AgAuGa₂Se₄ [I-4] / r2SCAN+rVV10 shifted to the HSE06 gap / computed absorption onset relative to the band gap 0.07 eV / direct absorption onset at α = 10 μm⁻¹ 2.32 eV / absorption coefficient at 589 nm from direct transitions 8.0 per μm / limiting efficiency of a 0.5-micrometre-thick solar cell based on the direct absorption spectrum 24.9 %
LiLa₄PdO₈ [Cmmm] / r2SCAN shifted to the HSE06 gap / computed absorption onset relative to the band gap 0.00 eV / direct absorption onset at α = 10 μm⁻¹ 1.40 eV / absorption coefficient at 589 nm from direct transitions 22 per μm / limiting efficiency of a 0.5-micrometre-thick solar cell based on the direct absorption spectrum 32.6 %
K₂Cu₂USe₄ [C2/m] / r2SCAN+rVV10 shifted to the HSE06 gap / computed absorption onset relative to the band gap 0.29 eV / direct absorption onset at α = 10 μm⁻¹ 2.38 eV / absorption coefficient at 589 nm from direct transitions 3.0 per μm / limiting efficiency of a 0.5-micrometre-thick solar cell based on the direct absorption spectrum 20.6 %
Na₄AgVCl₈ [Cmmm] / r2SCAN+U+rVV10 shifted to the HSE06 gap / computed absorption onset relative to the band gap 0.04 eV / direct absorption onset at α = 10 μm⁻¹ 2.35 eV / absorption coefficient at 589 nm from direct transitions 0.00 per μm / limiting efficiency of a 0.5-micrometre-thick solar cell based on the direct absorption spectrum 10.7 %
Cs₂SbH [Pnma] / r2SCAN+rVV10 shifted to the HSE06 gap / computed absorption onset relative to the band gap 0.37 eV / direct absorption onset at α = 10 μm⁻¹ 2.53 eV / absorption coefficient at 589 nm from direct transitions 0.98 per μm / limiting efficiency of a 0.5-micrometre-thick solar cell based on the direct absorption spectrum 16.8 %
Rb₂Li₄BiSb [Pmm2] / r2SCAN shifted to the HSE06 gap + SOC / computed absorption onset relative to the band gap 0.38 eV / direct absorption onset at α = 10 μm⁻¹ 2.25 eV / absorption coefficient at 589 nm from direct transitions 7.4 per μm / limiting efficiency of a 0.5-micrometre-thick solar cell based on the direct absorption spectrum 22.4 %
Na₂SrUTe₄ [I-4m2] / r2SCAN+rVV10 shifted to the HSE06 gap / computed absorption onset relative to the band gap 0.01 eV / direct absorption onset at α = 10 μm⁻¹ 2.06 eV / absorption coefficient at 589 nm from direct transitions 15 per μm / limiting efficiency of a 0.5-micrometre-thick solar cell based on the direct absorption spectrum 31.3 %
K₄Nb₂S₁₁ [Pca2₁] / r2SCAN+rVV10 shifted to the HSE06 gap / computed absorption onset relative to the band gap 0.11 eV / direct absorption onset at α = 10 μm⁻¹ 2.84 eV / absorption coefficient at 589 nm from direct transitions 0.00 per μm / limiting efficiency of a 0.5-micrometre-thick solar cell based on the direct absorption spectrum 14.3 %
CoTaWO6 [P42nm] / r2SCAN+U shifted to the HSE06 gap / computed absorption onset relative to the band gap 0.50 eV / direct absorption onset at α = 10 μm⁻¹ 3.20 eV / absorption coefficient at 589 nm from direct transitions 0.75 per μm / limiting efficiency of a 0.5-micrometre-thick solar cell based on the direct absorption spectrum 17.1 %
BaBe₂N₂ [I4/mcm] / r2SCAN shifted to the HSE06 gap / computed absorption onset relative to the band gap 0.78 eV / direct absorption onset at α = 10 μm⁻¹ 3.40 eV / absorption coefficient at 589 nm from direct transitions 0.00 per μm / limiting efficiency of a 0.5-micrometre-thick solar cell based on the direct absorption spectrum 5.6 %
K₂BaSn₂S₄ [C2/m] / r2SCAN+rVV10 shifted to the HSE06 gap / computed absorption onset relative to the band gap 0.14 eV / direct absorption onset at α = 10 μm⁻¹ 2.12 eV / absorption coefficient at 589 nm from direct transitions 8.5 per μm / limiting efficiency of a 0.5-micrometre-thick solar cell based on the direct absorption spectrum 28.0 %
Rb₃MnSc₃S₈ [R-3m] / r2SCAN+rVV10 shifted to the HSE06 gap / computed absorption onset relative to the band gap 0.43 eV / absorption coefficient at 589 nm from direct transitions 8.0 per μm / limiting efficiency of a 0.5-micrometre-thick solar cell based on the direct absorption spectrum 24.1 %
BaMgTe2 [Pnma] / r2SCAN+rVV10 shifted to the HSE06 gap / computed absorption onset relative to the band gap 0.78 eV / direct absorption onset at α = 10 μm⁻¹ 3.25 eV / absorption coefficient at 589 nm from direct transitions 0.11 per μm / limiting efficiency of a 0.5-micrometre-thick solar cell based on the direct absorption spectrum 7.6 %
RbPdHBr₆ [P-1] / r2SCAN+rVV10 shifted to the HSE06 gap / computed absorption onset relative to the band gap 0.13 eV / direct absorption onset at α = 10 μm⁻¹ 1.54 eV / absorption coefficient at 589 nm from direct transitions 41 per μm / limiting efficiency of a 0.5-micrometre-thick solar cell based on the direct absorption spectrum 28.6 %
YCuSnSe₃ [P2₁/m] / r2SCAN+rVV10 shifted to the HSE06 gap / computed absorption onset relative to the band gap 0.47 eV / direct absorption onset at α = 10 μm⁻¹ 2.50 eV / absorption coefficient at 589 nm from direct transitions 0.82 per μm / limiting efficiency of a 0.5-micrometre-thick solar cell based on the direct absorption spectrum 17.7 %
Sc₂Se₃ [P-1] / r2SCAN shifted to the HSE06 gap / computed absorption onset relative to the band gap 0.73 eV / direct absorption onset at α = 10 μm⁻¹ 2.59 eV / absorption coefficient at 589 nm from direct transitions 0.00 per μm / limiting efficiency of a 0.5-micrometre-thick solar cell based on the direct absorption spectrum 9.7 %